DFT results

| Crystal | Symmetry | Method | Result |
|---|---|---|---|
| RbK2Au3P2 | R-3m | r2SCAN+rVV10 | density 6.42 g/cm³; energy above competing phases -13 meV/atom; cohesive energy 3.21 eV/atom |
| RuPS | P21/c | r2SCAN | strongest Raman line 272 cm-1; strongest Raman line percent of area 28; strongest Raman line efficiency 11000 ×10⁻⁹ per cm per sr; total Raman efficiency 39000 ×10⁻⁹ per cm per sr; mean electronic permittivity 17.03 |